Computed values

Tl2Ni2O7 (space group No. 227) (temperature: 900, doping: 19) was studied in a constant relaxation time in r2SCAN+U with spin-orbit coupling, where its thermopower at n = 10¹⁹ cm⁻³ and T = 900 K within the constant scattering time approximation equals -624 μV K⁻¹ and its p-type Seebeck coefficient S (10¹⁹ cm⁻³, 900 K, CRTA) equals 576 μV K⁻¹.
Within r²SCAN, CrMn2SbN (space group No. 123) is found to have a Cr 3d contribution to N(E_F) in states per eV per Cr atom of 0.39, a Mn 3d contribution to N(E_F) in states per eV per Mn atom of 0.30, a Sb 5s contribution to N(E_F) in states per eV per Sb atom of 0.021, a Sb 5p contribution to N(E_F) in states per eV per Sb atom of 0.28 and a N 2p contribution to N(E_F) in states per eV per N atom of 0.074.
Within r2SCAN+rVV10, HfSbS4 (space group No. 12) is found to have a stiffness matrix element C44 of 42.7 GPa, a stiffness matrix element C55 of 31.1 GPa, a stiffness matrix element C66 of 15.9 GPa, a stiffness matrix element C15 of -12.2 GPa, a stiffness matrix element C25 of -9.6 GPa and a stiffness matrix element C35 of -36.1 GPa.
Within r²SCAN, γ-MoNi3 is found to have an a-axis resistivity at 300 K of 46 μΩ·cm, a b-axis resistivity at 300 K of 9.9 μΩ·cm and a resistivity parallel to c at 300 K of 61 μΩ·cm.
Within r2SCAN+U+rVV10, In2CrTiF8 (1-11) (space group No. 2) (terminated by a half-occupied layer of In2F2, with F, F, F, CrTi, F, F, F and In2F2 beneath) is found to have an occupied surface-state level above the bulk VBM of 0.15 eV, a depth of empty surface states below the conduction band minimum of 0.82 eV and an azimuthally averaged tensile surface stress of 0.3 N/m.
Within r²SCAN, KSnS3 (space group P-1) (-4.5% biaxial strain in the (001) plane) is found to have a strain energy per atom of 11.13 meV per atom and an average in-plane stress (tensile positive) of -1.431 GPa.
Within r²SCAN, Rh2NiAl (space group P4/mmm) is found to have a mass density of 9.47 g cm⁻³.
La2PdPt3In2 (space group No. 156) was studied in r²SCAN, where its absorptive part of the interband relative permittivity at 3 eV equals 10 and its absorptive part of the interband relative permittivity at 5 eV equals 8.3.
Within HSE06+D3, ScSb3Se4Te2 (space group No. 8) (-3% strain along [010], no Poisson relaxation) is found to have a mean nearest-neighbour (NN) spacing of 2.712 Å, a minimum distance from Se to its nearest neighbors of 2.646 Å and a longest Se–X distance (X = first-shell neighbor) of 3.260 Å.
Within r²SCAN, Ba8IrPt2Ag (space group P2/m) is found to have a stiffness matrix element C11 of 30.7 GPa, a stiffness matrix element C12 of 14.3 GPa, a stiffness matrix element C13 of 18.6 GPa, a stiffness matrix element C22 of 35.6 GPa, a stiffness matrix element C23 of 17.5 GPa and a stiffness matrix element C33 of 31.3 GPa.
Within r²SCAN, Sc3SnCN (space group No. 164) is found to have a real part of the relative permittivity at 633 nm of 0.91 and an ε_2 at 633 nm of 14.
B2 VRu (+2.4% strain along [111], no Poisson relaxation) was studied in r²SCAN, where its mean nearest-neighbour (NN) spacing equals 2.593 Å, its minimum distance from Ru to its nearest neighbors equals 2.593 Å and its longest Ru–X distance (X = first-shell neighbor) equals 2.648 Å.